Calculated properties

Bi₄Au₃Nd₃(211) (I-43d), Bi termination above Nd, from the bulk band edges by HSE (remark: 4f levels left out) -> E_vac − E_VBM 4.29 eV
Pd₃Ba electrode on a-ZrO₂ by r²SCAN with HSE06 band edges (remark: a learned potential made the glass; doubtful) -> p-type Schottky barrier height 4.02 eV
Sc₂SbTe(001) (P4/mmm), ScTe termination above ScSb by r²SCAN+rVV10 -> work function Φ 3.24 eV
MoMg₂Li₃O₆ (C2/m) by r²SCAN+U -> hole effective mass along the b axis 6.5 m0, hole mass 5° off the bc-plane normal 18 m0
olivine Co₂SiO₄ by AM05 -> computed energy gap 0.00 eV
Sn₁₁TeS₂₄ (R-3) by HSE06+D3 -> computed energy gap 1.68 eV
Ni₂CoY₃ (P4/mmm) by r²SCAN -> average volume per atom 19.2 Å³/atom
CeBr₃F (Pmma) by r²SCAN+rVV10 -> electron effective mass 20.00 m0